Calculated properties

## La₃PN₅ [I4/mcm]
r²SCAN results
density of states at the Fermi energy: 0.32 per eV per atom